We ran r²SCAN+rVV10 on the CdMgGe2P4 (211) surface (I-4, no. 82) and found that its surface energy γ is 0.99 J/m^2.
We ran DFT (r2SCAN) on SnCuNi2 (I4/mmm, no. 139) and found that its density of states within about 0.2 eV of the Fermi energy is 0.567 states/eV per atom, its average Fermi velocity is 5.281 10⁵ m/s, its free-carrier plasma energy averaged over all directions is 6.503 eV, its Drude ħω_p (ab-plane component) is 5.783 eV, its c-axis Drude plasma frequency is 7.744 eV and its direction-averaged ρλ is 7.478 10⁻¹⁶ Ω m².
When MnNaKCl4 (P21/m, no. 11) is calculated with hybrid DFT (HSE06), the calculated VBM–CBM gap is 5.30 eV.
When CuBi2AgSe4 (Pmn21, no. 31) is calculated with r²SCAN+rVV10, the average volume of silver atoms by Bader partitioning is 23.5 Å³, the average volume of bismuth atoms by Bader partitioning is 30.4 Å³, the average volume of copper atoms by Bader partitioning is 15.5 Å³ and the average volume of selenium atoms by Bader partitioning is 32.3 Å³.
When GaTaO4 (Cmmm) is calculated with DFT (r2SCAN), the shear modulus of elasticity is 110 GPa, the elastic modulus is 283 GPa, the Poisson's ratio ν is 0.28, the volumetric mass density is 8.01 g/cc, the bulk modulus −V(∂P/∂V) is 206 GPa and the elastic anisotropy (universal index) is 1.8.
We ran r²SCAN+rVV10 on CuFr5PoO2 (P4/mmm, no. 123) and found that its principal component of the electric field gradient at the oxygen site is 5.66 ×10²¹ V/m², its oxygen electric field gradient (EFG) asymmetry parameter is 0.00, its magnitude of e²qQ/h at the O site is 3.51 MHz and its highest-frequency O NQR line is 1.05 MHz.
We ran DFT (r2SCAN) on CuTaHf2 (P4/mmm, no. 123) (remark: without LO-TO splitting) and found that its ω_max(Γ) is 177 cm⁻¹.
We ran r²SCAN+rVV10 on BiGa4As3 (Amm2, no. 38) and found that its elastic modulus c44 is 49.6 GPa, its elastic modulus c55 is 48.2 GPa and its elastic modulus c66 is 27.2 GPa.
We ran DFT (r2SCAN) on Ga5Pt (P21/m, no. 11) and found that its Fermi-level DOS including spin-orbit effects is 0.26 per eV per atom.
When the (10-1) surface of PdIrO4 (P2/m) is calculated with DFT (r2SCAN), the work function φ is 6.90 eV.
We ran hybrid DFT (HSE06) on ZrZnCu2S4 (Pmn21, no. 31) and found that its enthalpy of formation is -0.94 eV per atom.
We ran DFT (r2SCAN) on TaVSn (I4mm) and found that its abs. cross section per particle volume (small sphere in water, 400–700 nm) is 11 μm²/μm³ and its abs. cross section per particle volume (small sphere in water, 700–1350 nm) is 3.9 μm²/μm³.
We ran hybrid DFT (HSE06) on CuAg2SbSe4 (I-42m, no. 121) and found that its enthalpy of formation is -0.21 eV per atom.
When Ta2Ba3O8 (R-3m, no. 166) is calculated with hybrid DFT (HSE06), the calculated direct band gap is 6.11 eV.
We ran r²SCAN+rVV10 on SnRb2Cl6 (Fm-3m, no. 225) and found that its mean onsite force constant of the rubidium atoms is 20 N/m, its mean onsite force constant of the tin atoms is 264 N/m and its mean onsite force constant of the chlorine atoms is 74 N/m.
When delafossite YCuO2 (R-3m) is calculated with DFT (r2SCAN), the Frohlich mass (hole) is 4.3 m_0 and the electron Fröhlich mass is 0.76 m_0.
When CoCrAs2 (Pmn21, no. 31) is calculated with DFT (r2SCAN), the elastic modulus c44 is 88.2 GPa, the elastic modulus c55 is 39.8 GPa and the elastic modulus c66 is 97.8 GPa.
We ran BLYP on BiMgKCl6 (P312, no. 149) (at 3 GPa) and found that its directionally averaged hole effective mass (harmonic mean) is 2.768 m_0.
When YSbBr3 (P-3) is calculated with hybrid DFT (HSE06), the calculated direct band gap is 1.90 eV.
We ran vdW-DF-cx on 1T-TiS2 (P-3m1, no. 164) (+2.25% shear strain between [11-20] and [1-100]) and found that its density of states within about 0.2 eV of the Fermi energy is 0.183 states/eV per atom, its average Fermi velocity is 3.035 10⁵ m/s, its strain energy per atom is 1.779 meV atom⁻¹ and its stress in shear is 1.359 GPa.
When γ-AlLiSiO4 is calculated with DFT (r2SCAN), the powder d_eff is 0.15 pm/V, the largest nonlinear optical coefficient d with fundamental and second harmonic polarised in the same direction is 0.27 pm/V and the Miller coefficient is 0.048 pm/V.
When a vacancy on the Se sublattice in Cd2Mg2Te3Se (C2, no. 5) is calculated with r²SCAN+rVV10 with HSE06 band edges, the zero-phonon line energy E_ZPL for capture of a hole by the defect with charge +1 is 1.45 eV, the lattice relaxation energy for hole capture by the +1 charge state is 1.00 eV, the mean energy of the phonons coupled to hole capture by a centre of charge +1 is 14 meV, the S (Huang–Rhys, lower bound) for h⁺ capture at q = +1 is 69.9 and the classical barrier for nonradiative hole capture in charge state +1 is 0.05 eV.
We ran DFT (r2SCAN) on InAuMgLa (F-43m, no. 216) and found that its real part of the dielectric function at 633 nm is -11 and its dielectric loss factor ε″ at 633 nm wavelength is 15.
When D019 Co3Pt (P63/mmc) (double counting: fixed, kelvin: 600) is calculated with PBEsol+DMFT at 600 K with a fixed double counting, the proportion of states on the magnetic ions at the poorer edge of the DMFT band gap, defined as 0 if the gap is absent or set by a broad band is 0.00 % and the average long-lived magnetic moment of the Co atoms from DMFT is 1.00 μ_B.
We ran PET-MAD-S 1.6 (machine-learned potential) on WGeO4 (Pnna, no. 52) (+2% biaxial strain in the (001) plane) and found that its strain energy per atom is 5.426 meV atom⁻¹ and its half-trace of the in-plane stress tensor (compression negative) is 3.268 GPa.
We ran r²SCAN+rVV10 on Sn2UNa3Se6 (C2/m, no. 12) and found that its cohesive energy of the solid is 3.83 eV per atom, its volumetric mass density is 5.41 g/cc and its spin-orbit-corrected formation energy per atom is -1.117 eV per atom.
When NaFeCrF6 (P321) is calculated with r²SCAN+U, the average volume of sodium atoms by Bader partitioning is 8.0 Å³, the average volume of iron atoms by Bader partitioning is 9.9 Å³, the average volume of chromium atoms by Bader partitioning is 7.5 Å³ and the average volume of fluorine atoms by Bader partitioning is 14.5 Å³.
When Sn3Fe2La9 (P-3m1, no. 164) is calculated with BLYP (remark: doubtful: it includes the strain energy of another functional's geometry), the enthalpy of formation is -0.34 eV per atom.
We ran r²SCAN+rVV10 on a Na2Se(110)/Si(100) stack, coincidence cell 3 and found that its shortest distance across the interface is 2.33 Å and its interface dipole barrier is -1.81 eV.
When Co2Pt2Ni3Al7 (P4/mmm) (+1% biaxial strain in the (001) plane) is calculated with SevenNet-0 (machine-learned potential), the volume is 12.8 Å³/atom.
When SiO2 (C2/m) is calculated with DFT (r2SCAN), the electron effective mass for density of states calculations is 0.64 m_0, the CB effective density of states at 300 K is 1.3e+19 per cm³, the CB1–CB2 separation is 1.48 eV, the effective hole mass is 11 m_0, the hole DOS effective mass is 11 m_0 and the effective valence band density of states (300 K) is 9.4e+20 per cm³.
When CdNaSb (Pnma, no. 62) is calculated with r²SCAN and r²SCAN+rVV10, the static k value is 22.6.